First-principles data

Ba2BiInO6 [Fm-3m]
functional: DFT-r2SCAN
energy of formation: -2.14 eV/atom

zinc-blende cadmium selenide, +1% biaxial strain in the (001) plane, other dimensions held
functional: PET-OMAD-S (machine-learned potential)
energy relative to the unstrained cell: 1.857 meV/atom
mean in-plane stress, positive in tension: 1.035 GPa